DFT results

Calculations on BeNi2OF4 (I41/amd) with r2SCAN+U yield a volume of the conventional unit cell (32 atoms) of 353.0 Å³.
Calculations on Hf2Co2Ni5 (C2/m) with DFT (r2SCAN) yield a volume of the conventional unit cell of 226.1 Å³ and a number of formula units Z of 2.
Calculations on GaAlN2 (P-4m2) with PET-OMAD-S (machine-learned potential) yield a volume of the conventional unit cell of 87.47 Å³ and a number of formula units Z of 2.
Calculations on PuTl3 (Pm-3m) with CHGNet 0.3.0 (machine-learned potential) yield a volume of the conventional unit cell of 116.7 Å³ and a number of formula units Z of 1.
With DFT (r2SCAN), we obtain for BaSnF6 (Fm-3m) a volume of the conventional unit cell of 758.4 Å³ and a number of formula units Z of 4.
Calculations on ScAl2InN4 (Cmmm) with DFT (PBE) yield a volume of the conventional unit cell (16 atoms) of 169.6 Å³.
With DFT (PBE), we obtain for NiFe (Cccm) a volume of the conventional unit cell (16 atoms) of 181.6 Å³ and a volume per atom of 11.35 Å³.
Calculations on CdZn2O3 (cadmium zinc oxide) (I-4m2) with DFT (PBEsol) yield a volume of the conventional unit cell of 158.1 Å³, a number of formula units Z of 2 and a volume per atom of 13.17 Å³.
With DFT (r2SCAN), we obtain for ThTaB4 (thorium tantalum boride) (Cmmm) a volume of the conventional unit cell (24 atoms) of 281.5 Å³.
With DFT (r2SCAN), we obtain for the Rb-K-Cd-Pb compound RbKCdPb (Ama2) a volume of the conventional unit cell (16 atoms) of 656.0 Å³.
Calculations on Y4Al2SnPbSi4 (P-1) with DFT (PBEsol) yield a volume of the conventional unit cell of 251.3 Å³ and a number of atoms in the cell of 12.
Calculations on SrLaGaO4 (strontium lanthanum gallate) (I4mm) with PET-OMAD-S+D3(BJ) (machine-learned potential) yield a volume of the conventional unit cell (Z = 2) of 182.4 Å³.
With DFT (r2SCAN), we obtain for Sr3WCr2MnCu2 (P-3m1) a volume of the conventional unit cell of 1429 Å³ and a number of formula units Z of 6.
Calculations on Ca4H3F5 (P-43m) with DFT (PBEsol) yield a volume of the conventional unit cell of 158.1 Å³ and a number of atoms in the cell of 12.
Calculations on SrHI3O9 (P21/c) with rVV10 yield a volume of the conventional unit cell (Z = 4) of 843.4 Å³.
With DFT (r2SCAN), we obtain for the Ba-Ag-In compound BaAg3In (I4mm) a volume of the conventional unit cell of 261.9 Å³ and a number of formula units Z of 2.